First-principles data

delta-Al₃Ni₂ in P3̄m1, #164 was studied in PET-OMAD-S (machine-learned potential), where its unit-cell volume equals 67.48 Å³, its number of formula units Z equals 1 and its volume per atom equals 13.50 Å³.